formula; method; remark; E_c − E_F at the interface [eV]; E_F − E_v at the interface [eV]
WSi2 on Si(001), with segregated Ga; r2SCAN with HSE06 band edges; this method failed its lab check; 0.63; 0.49
rhombohedral KLaO2(0001) contacted by hexagonal AlB2(10-12), coincidence cell 2; r2SCAN+rVV10 with HSE06 band edges; this method failed a lab check: a barrier's change between two metals on one substrate; 4.43; 0.700